[HSE] Hg3TiO2F6 (space group R-3m): theoretical smallest valence-to-conduction band separation at the same k-point = 2.69 eV, theoretical energy gap including spin-orbit interaction = 2.55 eV, theoretical direct band gap with SOC = 2.66 eV
[r2SCAN+rVV10] Sr3BiN (space group P6_3/mmc): average Sr vibrational frequency ωav = 119 1/cm, average Bi vibrational frequency ωav = 58 1/cm, average N vibrational frequency ωav = 378 1/cm
[MACE-MPA-0 (machine-learned potential)] Ba2SnAs2 (space group Immm): E_form = -0.83 eV atom⁻¹
[r2SCAN+rVV10] Li3CuI4 (space group I-42m): average volume per atom = 30.5 Å3/atom
[r2SCAN+rVV10] Ba(SCN)Cl·H2O (space group Pnma): ΔE_hull = 105 meV per atom, crystal binding energy relative to isolated atoms = 4.57 eV atom⁻¹, volumetric mass density = 3.00 g cm⁻³
[r2SCAN+rVV10] Sn(110) on top of La2Hf2O7(110): minimum distance across the interface d_min = 2.14 Å, interface dipole potential = 1.64 eV
[GGA-PBEsol] LiTbSe2 (space group R-3m): E_form = -1.69 eV atom⁻¹
[PET-OMAD-S (machine-learned potential)] ZrIr2In (space group I4/mmm): polycrystalline shear modulus in the Voigt-Reuss-Hill approximation = 88.37 GPa, VRH-averaged elastic modulus E = 231.3 GPa, elastic constant C11 = 283.8 GPa, elastic constant C12 = 147.7 GPa, elastic constant C13 = 165.6 GPa, elastic constant C33 = 290.9 GPa
[r2SCAN with HSE06 band edges] delafossite LaCuO2 (space group R-3m), point defect O_i (remark: further charges may be stable): acceptor ionization energy (0/1−) = 2.05 eV, trap depth Ec − Et (0/1−) = 1.82 eV, trap level Et − Ev (1−/2−) = 2.58 eV, trap depth Ec − Et (1−/2−) = 1.29 eV
[r²SCAN] Y2NiSn6 (space group Cmmm): Y 4d projected DOS at the Fermi level (states/eV per Y atom) = 0.48, Ni 3d projected DOS at the Fermi level (states/eV per Ni atom) = 0.27, Sn 5s projected DOS at the Fermi level (states/eV per Sn atom) = 0.029, Sn 5p projected DOS at the Fermi level (states/eV per Sn atom) = 0.23
[r2SCAN with HSE06's opening] a-SiO2/mostly crystalline HfO2 interface with a 50/50 Dy/Gd mixed-oxide layer at 3.6×10¹⁴ cations per cm² (remark: a learned potential made the glass; this method failed its lab check; 4f levels left out): theoretical slab bandgap = 5.019 eV
[HSE06 with spin–orbit coupling] cristobalite-type PON (space group I2_12_12_1), positive charge carriers (holes): 300 K Seebeck coefficient when doped to 1e+18 carriers per cubic centimeter = 588 μV K⁻¹, 300 K Seebeck coefficient when doped to 1e+19 carriers per cubic centimeter = 390 μV K⁻¹, 300 K Seebeck coefficient when doped to 1e+20 carriers per cubic centimeter = 201 μV K⁻¹, 300 K Seebeck coefficient when doped to 1e+21 carriers per cubic centimeter = 65 μV K⁻¹
[HSE] vysotskite (PdS): theoretical energy gap = 0.85 eV [experiment: band gap 1.6 eV]
[r2SCAN+rVV10] K3TaTeSe3 (space group R3m): in-plane (ab) hole effective mass = 1.7 m₀, hole mass parallel to the c-axis = 1.2 m₀
[HSE] LaV2O6(IO3) (space group Pbcm), vanadium on the La site: trap level Et − Ev (3+/2+) = 0.85 eV, trap depth Ec − Et (3+/2+) = 3.10 eV, trap level Et − Ev (2+/1+) = 1.24 eV, trap depth Ec − Et (2+/1+) = 2.71 eV, trap level Et − Ev (1+/0) = 2.02 eV, donor ionization energy (1+/0) = 1.93 eV
[r2SCAN+rVV10] SrAg2(CO3)2 (space group P-3): ΔE_hull = 102 meV per atom, crystal binding energy relative to isolated atoms = 5.23 eV atom⁻¹, volumetric mass density = 4.61 g cm⁻³
[r²SCAN] CaInSn (space group P2_1/c): Vzz at the Ca nucleus = -1.20 ×10²¹ V/m², Ca quadrupolar asymmetry parameter ηQ = 0.53, Ca quadrupolar coupling magnitude = 1.18 MHz, highest Ca NQR frequency = 0.246 MHz, Vzz at the In nucleus = -3.65 ×10²¹ V/m², In quadrupolar asymmetry parameter ηQ = 0.61
[r²SCAN] La2Pt3ZnSi4 (space group P-4m2): interband ε2 at 0.5 eV = 54, interband ε2 at 0.75 eV = 29, interband ε2 at 1 eV = 21, interband ε2 at 1.25 eV = 18, interband ε2 at 1.5 eV = 15, interband ε2 at 2 eV = 13
[r2SCAN+U] MgFeRhO4 (space group P4122), at 600 K: cubic-to-harmonic force ratio in percent at classical thermal displacements = 22, percentage of the inverse lifetime of heat-carrying phonons due to four-phonon collisions = 5, wave-like tunneling share of κL in percent = 4
[r2SCAN+U] Sr12Co10O27 (space group P1): E_form = -2.15 eV atom⁻¹
[r²SCAN] Y7In3N2 (space group Cmmm): average interband ε2 from 800 to 2500 nm = 17.3, average C_abs/V of a small sphere in water (λ = 700–1350 nm) = 4.1 μm² per μm³, average C_abs/V of a small sphere in water (λ = 400–700 nm) = 16.5 μm² per μm³
[r²SCAN] half-Heusler VRuSb (remark: signs depend on the cell's orientation): electronic contribution to the electro-optic coefficient r41 = -0.30 pm/V
[PET-OMat-S (machine-learned potential)] Sc4GaPS2 (space group P2/m): wavenumber of the lowest-lying optical phonon at the Brillouin zone centre (negative if imaginary) = 121.0 1/cm
[r2SCAN+rVV10] ZrIr3(100) on top of Ni3Ge(100): separation work = 5.10 J m-2, minimum distance across the interface d_min = 2.43 Å, work function of ZrIr3 minus that of Ni3Ge = 0.0887 eV